## Zn$_2$STe in I-42d, tetragonal
HSE06 results
volume of the conventional unit cell: 385.7 Å³
number of formula units Z: 4

## KInP$_2$S$_7$ in C2, monoclinic
PET-OMat-S (machine-learned potential) results
cell volume: 590.4 Å³
number of atoms in the cell: 22

## ScAlBN$_3$ in P3m1, trigonal
MACE-MPA-0 (machine-learned potential) results
unit cell volume: 122.9 Å³
number of formula units Z: 2

## SrAgAs in P6$_3$/mmc, hexagonal
HSE06 results
unit cell volume: 150.4 Å³
number of atoms in the cell: 6

## TcN in Pm-3m
LAK results
conventional cell volume: 67.08 Å³
number of formula units Z: 3
volume per atom: 11.18 Å³

## Nb6MoRh in Pmmm
r2SCAN results
unit cell volume (Z = 1): 136.8 Å³
volume per atom: 17.10 Å³

## ordered Rb$_{1.5}$K$_{0.5}$S in P-4m2, tetragonal
PET-OMat-S (machine-learned potential) results
conventional cell volume: 232.8 Å³
number of atoms in the cell: 6

## Laves phase Mg$_2$Cu$_3$Si
r2SCAN results
cell volume V (Z = 2): 167.6 Å³

## cadmium aluminate in Pnma, orthorhombic
SevenNet-0 (machine-learned potential) results
unit-cell volume: 272.3 Å³
number of formula units Z: 4
volume per atom: 9.725 Å³

## bismuth(III) phosphate in Cmmm, orthorhombic
PBEsol results
volume of the conventional unit cell (12 atoms): 138.7 Å³
volume per atom: 11.56 Å³

## TaPt$_3$Se$_8$ in C2/m, monoclinic
r2SCAN+D3(BJ) results
volume of the unit cell (24 atoms): 531.9 Å³
volume per atom: 22.16 Å³

## WMnSr2O6 in P21/c, #14
r2SCAN+U results
unit cell volume (20 atoms): 259.4 Å³
volume per atom: 12.97 Å³